Q: What does r2SCAN+U give for F12MnSb2 (R-3)?
A: The net magnetization is 0.00 μB per atom.

Q: What does r2SCAN+rVV10 give for BeLiN (P21/c)?
A: The formation energy is -1.02 eV/atom.

Task: estimate the DFT (r2SCAN) result for D022 vanadium trialuminide (uniaxial [110] strain of +1.5%).
Answer: mean atomic volume 14.6 Å³ per atom

Task: estimate the GFN1-xTB (tight binding) result for SnSi3 (P-4m2) (+1.5% biaxial strain in the (001) plane, other dimensions held).
Answer: strain energy 5.545 meV/atom and average in-plane normal stress (+ tensile, − compressive) 2.406 GPa

Task: estimate the DFT (PBE) result for AsIn6P5 (P1).
Answer: unit-cell parameter a 4.239 Å, b lattice parameter 7.346 Å and lattice parameter c 11.21 Å

Q: What does DFT (r2SCAN) give for Ge2O6Th (P63/mcm)?
A: The crystal density is 7.32 g/cm3, the signed distance to the hull of all other phases (positive above) is 16 meV/atom and the cohesive energy of the solid is 6.02 eV/atom.

Q: What does DFT (r2SCAN) give for GaNiY (P-62m)?
A: The G is 35 GPa and the Young's modulus (Y) is 94 GPa.

Task: estimate the vdW-DF-cx result for TlPt2Se3 (P-3m1).
Answer: crystal density 10.16 g/cm3 and signed distance to the hull of all other phases (positive above) -61 meV/atom